First-principles data

* MgGeSe2 in P4/mmm: DFT-PBEsol unit cell volume (4 atoms) 83.63 Å³
* Cd₄S₂SeTe in Pm: Stillinger-Weber (force field) unit cell volume 221.2 Å³, number of formula units Z 1, volume per atom 27.65 Å³